{"compound": "SnCrAgSe₂S₂", "space_group": "Imm2", "system": "at 300 K", "method": "r2SCAN", "median mean free path of heat-carrying phonons [nm]": 58, "median group velocity of heat-carrying phonons [km/s]": 2.0, "median τ_ph (heat carriers) [ps]": 24}
{"compound": "SnCaO₃", "space_group": "R3̄", "system": "at 300 K", "method": "r2SCAN", "median mean free path of heat-carrying phonons [nm]": 73, "median group velocity of heat-carrying phonons [km/s]": 3.3, "median τ_ph (heat carriers) [ps]": 19}
{"compound": "tetragonal LaOF", "system": "at 300 K", "method": "r2SCAN", "median mean free path of heat-carrying phonons [nm]": 16, "median group velocity of heat-carrying phonons [km/s]": 2.8, "median τ_ph (heat carriers) [ps]": 5.6}
{"compound": "BaMnIrO6", "space_group": "P312", "system": "at 600 K", "method": "r2SCAN+U", "median mean free path of heat-carrying phonons [nm]": 9.8, "median group velocity of heat-carrying phonons [km/s]": 2.3, "median τ_ph (heat carriers) [ps]": 4.5}
{"compound": "ThAc₃Cs₃Se₈", "space_group": "R3̄m", "system": "at 600 K", "method": "r2SCAN+rVV10", "median mean free path of heat-carrying phonons [nm]": 11, "median group velocity of heat-carrying phonons [km/s]": 1.6, "median τ_ph (heat carriers) [ps]": 6.4}
{"compound": "Fe₂Ba₂LiN₃", "space_group": "C2/c", "system": "at 600 K", "method": "r2SCAN", "median mean free path of heat-carrying phonons [nm]": 13, "median group velocity of heat-carrying phonons [km/s]": 2.3, "median τ_ph (heat carriers) [ps]": 5.4}
{"compound": "AlIrFeZr", "space_group": "F4̄3m", "system": "at 300 K", "method": "r2SCAN", "median mean free path of heat-carrying phonons [nm]": 54, "median group velocity of heat-carrying phonons [km/s]": 2.9, "median τ_ph (heat carriers) [ps]": 19}
{"compound": "ZnCu₂GeSe₄", "space_group": "I4̄", "system": "at 300 K", "method": "r2SCAN", "median mean free path of heat-carrying phonons [nm]": 170, "median group velocity of heat-carrying phonons [km/s]": 2.4, "median τ_ph (heat carriers) [ps]": 54}
{"compound": "HfCaN₂", "space_group": "R3̄m", "system": "at 600 K", "method": "r2SCAN", "median mean free path of heat-carrying phonons [nm]": 10, "median group velocity of heat-carrying phonons [km/s]": 3.5, "median τ_ph (heat carriers) [ps]": 3.3}
{"compound": "CrW2Te2Se4", "space_group": "Pc", "system": "at 300 K", "method": "r2SCAN+rVV10", "median mean free path of heat-carrying phonons [nm]": 110, "median group velocity of heat-carrying phonons [km/s]": 2.4, "median τ_ph (heat carriers) [ps]": 41}
{"compound": "Ba2NiTe4O10Cl2", "space_group": "P-1", "system": "at 300 K", "method": "r2SCAN+U", "median mean free path of heat-carrying phonons [nm]": 17, "median group velocity of heat-carrying phonons [km/s]": 1.9, "median τ_ph (heat carriers) [ps]": 8.6}
{"compound": "Gd₃ONSe₂", "space_group": "C2/m", "system": "at 300 K", "method": "r2SCAN", "median mean free path of heat-carrying phonons [nm]": 31, "median group velocity of heat-carrying phonons [km/s]": 2.1, "median τ_ph (heat carriers) [ps]": 15}